AgBr2 (P-1) by r2SCAN+rVV10 → magnetic moment 0.00 μB per formula unit
SrAgSn (#194) by r2SCAN meta-GGA → magnetic moment 0.5 μB per formula unit
Fe2CrMn (#225) by WC (remark: doubtful; another spin order may be lower) → magnetic moment 5.15 μB per formula unit
YNiSn (#62) by DFT (PBE) → magnetic moment 0.00 μB per formula unit
alpha-manganese(II) sulfide by SCAN (remark: in its own antiferromagnetic order) → magnetic moment 0.00 μB per formula unit
Ga2WN4 (P4122) by r2SCAN meta-GGA → magnetic moment 0.00 μB per formula unit
YHf2Au7 (#129) by r2SCAN meta-GGA → magnetic moment 0.00 μB per formula unit
DyCo3Si2 (#74) by r2SCAN meta-GGA (remark: 4f moments left out) → magnetic moment 0.00 μB per formula unit
HfNi2Pt (#123) by r2SCAN meta-GGA → magnetic moment 0.00 μB per formula unit
CoPdNi4 (#99) by MS-B86bl (remark: another spin order may be lower) → magnetic moment 4.99 μB per formula unit
rubidium hydride (#194) by HSE06 hybrid DFT → magnetic moment 0.00 μB per formula unit
Cd2Sc2O5 (#164) by r2SCAN meta-GGA → magnetic moment 0.00 μB per formula unit
LaAgAs (P4/nmm) by r2SCAN meta-GGA → magnetic moment 0.00 μB per formula unit
CoCu (#164) by revPBE (remark: other calculations of this phase find no net moment) → magnetic moment 1.62 μB per formula unit
Li3CrO4(OH) (#160) by r2SCAN+rVV10 → magnetic moment 0.00 μB per formula unit
vanadyl difluoride (#15) by HSE06 hybrid DFT (remark: another spin order may be lower) → magnetic moment 1.0 μB per formula unit
MgHg3Cd8S12 (#1) by HSEsol → magnetic moment 0.00 μB per formula unit
Li3LaTi2Nb2O12 (#201) by HSE06 hybrid DFT → magnetic moment 0.00 μB per formula unit
La2VCo16 (#160) by r2SCAN meta-GGA → magnetic moment 24.38 μB per formula unit
Cs5RbIn2Bi2As2 (#5) by r2SCAN+rVV10 → magnetic moment 0.00 μB per formula unit
ThCr2Si2-type ScCo2Si2 by r2SCAN meta-GGA → magnetic moment 0.00 μB per formula unit
DyRh4In3 (#123) by r2SCAN meta-GGA (remark: 4f moments left out) → magnetic moment 0.00 μB per formula unit
Ni15GeSi4 (#123) by r2SCAN meta-GGA → magnetic moment 0.50 μB per formula unit
Sc5Bi4Te (#87) by r2SCAN+rVV10 → magnetic moment 0.00 μB per formula unit
cubic SRO (#221) by DFT (PBE) → magnetic moment 1.52 μB per formula unit
Sr2NiRhO6 (I4/m) by r2SCAN meta-GGA → magnetic moment 0.00 μB per formula unit
Ti2TaCo6Al3 (#25) by DFT-LDA → magnetic moment 0.00 μB per formula unit
TmBiO3 (Ibca) by r2SCAN meta-GGA (remark: 4f moments left out) → magnetic moment 0.00 μB per formula unit
PuBr2 (#186) by r2SCAN+rVV10 → magnetic moment 6.0 μB per formula unit
Na4MgTi4Te9 (#156) by r2SCAN meta-GGA → magnetic moment 0.01 μB per formula unit
YMnRh2 (Fm-3m) by r2SCAN meta-GGA → magnetic moment 4.7 μB per formula unit
YCo4Al (#66) by r2SCAN meta-GGA → magnetic moment 6.29 μB per formula unit